Simulation summary

Compound & Symmetry & Theory & Remark & Result \\
\hline
intermetallic MgSn$_{2}$ & R$\bar{3}$m, rhombohedral & MS1 & - & volume of the conventional unit cell (hexagonal axes, 9 atoms) 246.0 Å³ \\
scandium indium nitride (ScInN$_{2}$) & P3m1, trigonal & DFT (PBE) & - & volume of the conventional unit cell 61.18 Å³; number of formula units Z 1 \\
AlInLi$_{2}$S$_{2}$Se$_{2}$ & C2, monoclinic & DFT (PBEsol) & - & volume of the conventional unit cell 360.5 Å³; number of formula units Z 2 \\
intermetallic RuIrNi & I4mm, tetragonal & DFT (PBEsol) & - & volume of the conventional unit cell 76.32 Å³; number of atoms in the cell 6 \\
intermetallic Ni$_{8}$Ga & I4/mmm, tetragonal & DFT (PBE) & - & volume of the conventional unit cell 200.5 Å³; number of formula units Z 2; volume per atom 11.14 Å³ \\
CoFe2 & Cmmm & EAM (force field) & - & volume of the conventional unit cell (Z = 4) 137.8 Å³; volume per atom 11.48 Å³ \\
Ac$_{2}$CFe$_{2}$Ge$_{2}$ & C2/m, monoclinic & r2SCAN meta-GGA & - & volume of the conventional unit cell 291.6 Å³; number of atoms in the cell 14 \\
Au$_{2}$O$_{3}$SSe$_{3}$ & P$\bar{1}$, triclinic & r2SCAN+rVV10 & - & volume of the conventional unit cell 348.5 Å³; number of atoms in the cell 18 \\
hafnium vanadium silicide (Hf$_{2}$VSi$_{2}$) & P4/mbm, tetragonal & r2SCAN meta-GGA & - & volume of the conventional unit cell (Z = 2) 164.6 Å³; volume per atom 16.46 Å³ \\
α-titanium & P6$_{3}$/mmc, hexagonal & PET-OMAD-S (machine-learned potential) & - & volume of the conventional unit cell 33.43 Å³; number of atoms in the cell 2; volume per atom 16.72 Å³ \\
Cd2SeTe & Pmn21 & Stillinger-Weber (force field) & - & volume of the conventional unit cell 245.6 Å³; number of formula units Z 2 \\
TaAs (tantalum arsenide) & I4$_{1}$md, tetragonal & DFT (PBEsol) & - & volume of the conventional unit cell 136.8 Å³; number of atoms in the cell 8 \\
BaGeP2Se8 & C2/m & TM & - & volume of the conventional unit cell (24 atoms) 602.2 Å³; volume per atom 25.09 Å³ \\
niobium rhodium silicide (NbRhSi) & F$\bar{4}$3m, cubic & r2SCAN meta-GGA & - & volume of the conventional unit cell (Z = 4) 202.8 Å³ \\
intermetallic Sc$_{3}$IrPd$_{2}$Al$_{3}$ & P$\bar{6}$2m, hexagonal & r2SCAN meta-GGA & - & volume of the conventional unit cell (9 atoms) 158.0 Å³ \\
rhenium molybdenum oxide (ReMoO$_{6}$) & P4/mmm, tetragonal & DFT (PBE) & doubtful: the cells may differ in a second way, such as a distortion that only some of them made, so their differences needn't come from the stated change & volume of the conventional unit cell (Z = 1) 109.3 Å³ \\